DFT results

Within r2SCAN meta-GGA, glassy Fe-Ti-Zr (19 at.% Ti and 14 at.% Zr, balance Fe) (remark: a learned potential made the glass; some cells are partly ordered) is found to have a vibrational specific heat (harmonic, T = 100 K) of 0.247 J/(g K), a vibrational specific heat (harmonic, T = 150 K) of 0.324 J/(g K), a vibrational specific heat (harmonic, T = 200 K) of 0.361 J/(g K), a vibrational specific heat (harmonic, T = 250 K) of 0.381 J/(g K), a vibrational specific heat (harmonic, T = 300 K) of 0.392 J/(g K) and a vibrational specific heat (harmonic, T = 400 K) of 0.404 J/(g K).